DFT results

CaPt₂Zn₄ (P4₂/mnm, no. 136) / r2SCAN / quadrupole coupling size (Zn): 18.6 MHz / highest NQR line (Zn): 5.52 MHz
InGeF₃ (P2₁, no. 4) / r2SCAN+rVV10 / quadrupole coupling size (Ge): 90.1 MHz / highest NQR line (Ge): 15.0 MHz